Computed values

[DFT-r2SCAN] monoclinic InAlSe2 [C2/c]: directional harmonic mean hole mass ⟨1/mh*⟩⁻¹ = 0.476 mₑ
[DFT-r2SCAN] tetragonal Mg2Pt9Cu [P4/mmm]: bulk modulus = 217 GPa